Calculations on ZrFe4Ni [F-43m, cubic] with DFT (r2SCAN) yield a N(E_F) of 1.02 per eV per atom.
With DFT (r2SCAN), we obtain for Hf4MoZn3 [P4/mmm, tetragonal] a N(E_F) of 0.50 per eV per atom.
Calculations on LaEu2SnN [P4/mmm, tetragonal] with r2SCAN+rVV10 yield a N(E_F) of 0.62 per eV per atom.
Calculations on CrMnB3 [Cmcm, orthorhombic] with DFT (r2SCAN) yield a N(E_F) of 0.34 per eV per atom.
Calculations on Pd2ZrSb [P63/mmc] with DFT (r2SCAN) yield a N(E_F) of 0.59 per eV per atom.
With DFT (r2SCAN), we obtain for HfAuSi [Pnma] a N(E_F) of 0.38 per eV per atom.
Calculations on Ta4Pt2C [Fd-3m, cubic] with DFT (r2SCAN) yield a N(E_F) of 0.65 per eV per atom.
Calculations on Cu8GaAl2 [C2/m, monoclinic] with DFT (r2SCAN) yield a N(E_F) of 0.27 per eV per atom.